DFT results

According to r²SCAN + spin-orbit coupling, triclinic Na4O(CO3) (P1, no. 1) has a VB spin splitting of 0.00 meV and a CB spin splitting of 0.00 meV.

According to HSE06+BSE, monoclinic Al2Ti2O7 (C2/c, no. 15) (uniaxial [001] strain of +2.25%) has a ground-state direct-exciton binding energy of 1.515 eV, an energy of the lowest optically active exciton of 4.032 eV and a refractive index at λ = 589 nm from the Bethe–Salpeter equation of 1.996.

According to r²SCAN+rVV10, monoclinic CsRbSnSe3 (C2/m, no. 12) has an effective electron mass in the b direction of 0.79 m0, a me* at 19° from [101] of 1.2 m0 and a me* at 3° from [10−1] of 2.2 m0.

According to DFT (r2SCAN), amorphous Nb2O5/PbO-doped TiO2 (11.1 mol% Nb2O5 and 6.7 mol% PbO) (remark: a learned potential made the glass) has a static dielectric constant ε0 of 31.8.